Simulation summary

[r2SCAN meta-GGA] GaIr2Mn4Os (space group I4/mmm, tetragonal): unit-cell volume = 219.4 Å³, number of atoms in the cell = 16, volume per atom = 13.71 Å³
[r²SCAN+U] NiAl2O4 (space group Imma): unit-cell volume = 260.1 Å³, number of atoms in the cell = 28
[r2SCAN meta-GGA] B6BrNa2O10Rb (space group Pnma, orthorhombic): unit-cell volume (Z = 4) = 1030 Å³
[r2SCAN meta-GGA] B13H16K3 (space group R3, rhombohedral): unit-cell volume (hexagonal axes) = 973.4 Å³, number of formula units Z = 3
[DFT (PBE)] SiSn (space group R-3m): unit-cell volume (hexagonal axes, 12 atoms) = 333.9 Å³
[r2SCAN meta-GGA] BBe6N4 (space group R3m, rhombohedral): unit-cell volume (hexagonal axes) = 446.2 Å³, number of formula units Z = 6
[r²SCAN+rVV10] hexagonal mercury oxide (space group P3_121, trigonal): unit-cell volume (Z = 3) = 96.24 Å³
[DFT (PBEsol)] GaSb (gallium(III) antimonide): unit-cell volume = 228.4 Å³, number of formula units Z = 4
[r2SCAN meta-GGA] La3Ni4P4 (space group Immm, orthorhombic): unit-cell volume = 380.6 Å³, number of atoms in the cell = 22, volume per atom = 17.30 Å³
[r2SCAN meta-GGA] AlO2Tl (space group Fd-3m, cubic): unit-cell volume (Z = 8) = 511.4 Å³, volume per atom = 15.98 Å³
[DFT (PBE)] zinc-blende mercuric telluride: unit-cell volume (Z = 4) = 297.4 Å³
[r2SCAN meta-GGA] Cu2SiTe4 (space group I-42m, tetragonal): unit-cell volume (14 atoms) = 387.5 Å³
[r2SCAN meta-GGA] AsCuLaMgP (space group Cm, monoclinic): unit-cell volume = 642.5 Å³, number of formula units Z = 6
[r2SCAN meta-GGA] Cu2Ag6Zn3Si2 (space group Cmmm): unit-cell volume = 394.4 Å³, number of atoms in the cell = 26
[GFN1-xTB (tight binding)] ordered Al0.5In0.5P (space group P-4m2, tetragonal): unit-cell volume (4 atoms) = 95.04 Å³, volume per atom = 23.76 Å³
[optB88-vdW] NiSi2 (space group Fm-3m): unit-cell volume (12 atoms) = 163.2 Å³
[revPBE] zinc-blende HgSe (space group F-43m): unit-cell volume = 255.1 Å³, number of formula units Z = 4
[r2SCAN meta-GGA] N3Pr2Sm (space group P-3m1, trigonal): unit-cell volume = 103.1 Å³, number of formula units Z = 1
[r2SCAN meta-GGA] delafossite CoPdO2 (space group R-3m): unit-cell volume (hexagonal axes) = 122.8 Å³, number of formula units Z = 3
[SevenNet-0 (machine-learned potential)] Au2NSr4 (space group I4/mmm, tetragonal): unit-cell volume = 420.7 Å³, number of atoms in the cell = 14, volume per atom = 30.05 Å³
[r²SCAN+rVV10] CoNb7 (space group Im-3m, cubic): unit-cell volume = 271.2 Å³, number of formula units Z = 2
[SevenNet-l3i5 (machine-learned potential)] W2HfVN4 (space group R3m) (remark: doubtful: it relaxed to a cell whose proportions differ from the given one's by over 8%): unit-cell volume (hexagonal axes, Z = 3) = 247.0 Å³
[rev-vdW-DF2] AsB6N5 (space group P-6m2, hexagonal): unit-cell volume (Z = 1) = 128.4 Å³
[r2SCAN meta-GGA] AlHf2W3 (space group R-3m, rhombohedral): unit-cell volume (hexagonal axes, Z = 3) = 320.6 Å³, volume per atom = 17.81 Å³